First-principles data

Formula & Space group & Functional & Remark & Result \\
\hline
zirconium tungsten molybdenum nitride (Zr2WMo3N6) & P312 & PET-OMat-S (machine-learned potential) & - & cell volume V (12 atoms) 129.6 Å³; volume per atom 10.80 Å³ \\
intermetallic Mg2CuAl3 & P6_3/mmc & DFT-PBEsol & - & cell volume V (12 atoms) 202.2 Å³ \\
rock-salt SrS & Fm-3m & DFT (LDA) & - & cell volume V 205.6 Å³; number of formula units Z 4; volume per atom 25.70 Å³ \\
magnesium titanium nitride (Mg3Ti4N7) & C2/m & DFT-r2SCAN & - & cell volume V (Z = 2) 270.8 Å³ \\
La3Mn2As2F7 & Amm2 & r2SCAN+U & - & cell volume V (28 atoms) 487.8 Å³ \\
lime (calcium oxide) & - & LAK & - & cell volume V (8 atoms) 113.2 Å³ \\
LiTlZrF6 & P312 & MACE-MPA-0 (machine-learned potential) & - & cell volume V 165.4 Å³; number of formula units Z 1 \\
Sr2ZrSnO6 & P21/c & rigid-ion Morse (force field) & - & cell volume V 274.0 Å³; number of formula units Z 2 \\
FeSn (iron monostannide) & Pmma & DFT-r2SCAN & - & cell volume V 147.8 Å³; number of atoms in the cell 8 \\
barium strontium tin oxide (Ba3SrSn2O6) & P-3m1 & DFT-r2SCAN & - & cell volume V 240.6 Å³; number of formula units Z 1 \\
lithium tin fluoride (LiSnF3) & R3m & MS1 & - & cell volume V (hexagonal axes) 205.2 Å³; number of atoms in the cell 15 \\
C3BrN & P2_1/m & r2SCAN+rVV10+SOC & doubtful: it relaxed to a cell whose proportions differ from the given one's by over 8% & cell volume V (Z = 2) 181.8 Å³ \\
intermetallic Ta3CrMo2 & P4/mmm & DFT-r2SCAN & - & cell volume V 95.92 Å³; number of formula units Z 1 \\
ZrReS3Te & P3m1 & PBE+D3(BJ) & - & cell volume V 124.2 Å³; number of atoms in the cell 6 \\
cadmium nickel silicide (Cd2Ni3Si) & R-3m & DFT (LDA) & - & cell volume V (hexagonal axes) 234.5 Å³; number of formula units Z 3; volume per atom 13.03 Å³ \\
Ni2AgGa2 & P-3m1 & DFT-r2SCAN & - & cell volume V 72.54 Å³; number of formula units Z 1 \\
PbSnSe3 & C2 & DFT-PBEsol & - & cell volume V (Z = 2) 304.8 Å³ \\
magnesium mercury telluride (Mg2HgTe3) & Imm2 & r2SCAN+rVV10 & - & cell volume V (12 atoms) 405.7 Å³ \\
Ce4Pt3AuIn2 & Amm2 & DFT-PBEsol & - & cell volume V (20 atoms) 452.8 Å³; volume per atom 22.64 Å³ \\
MnCoP2O7 & C2 & PBE+U & - & cell volume V (22 atoms) 252.3 Å³ \\
titanium cobalt boride (Ti3Co5B2) & P4/mbm & DFT-r2SCAN & - & cell volume V (20 atoms) 215.4 Å³; volume per atom 10.77 Å³ \\
cubic lithium bismuthide & - & DFT-HSE06 & - & cell volume V 295.8 Å³; number of formula units Z 4 \\
Ti4GaC2P & P-6m2 & DFT-r2SCAN & - & cell volume V 105.0 Å³; number of formula units Z 1; volume per atom 13.13 Å³ \\
beta-magnesium arsenide & P-3m1 & DFT-r2SCAN & - & cell volume V 105.9 Å³; number of atoms in the cell 5 \\
intermetallic NbRu7 & P-6m2 & SevenNet-0 (machine-learned potential) & - & cell volume V (Z = 1) 115.9 Å³; volume per atom 14.49 Å³ \\
ZrVSbO7 & Pnma & r2SCAN+rVV10 & - & cell volume V 575.6 Å³; number of atoms in the cell 40 \\
intermetallic YPd2Bi & Pm-3m & DFT-r2SCAN & - & cell volume V 339.8 Å³; number of atoms in the cell 16 \\
CoNi2Cu3Sn2 & Pm & DFT-r2SCAN & - & cell volume V (Z = 1) 104.9 Å³ \\
intermetallic WPdNi & Cmcm & DFT (LDA) & - & cell volume V (Z = 4) 156.1 Å³ \\
Ti8C2N & C2/m & DFT-r2SCAN & - & cell volume V (22 atoms) 305.1 Å³ \\
barium silver gold iodide (Ba6Ag2AuI3) & C2/m & r2SCAN+rVV10 & - & cell volume V (Z = 2) 999.6 Å³ \\
niobium nickel silicide (Nb4NiSi) & P4/mcc & DFT-r2SCAN & - & cell volume V (12 atoms) 191.3 Å³ \\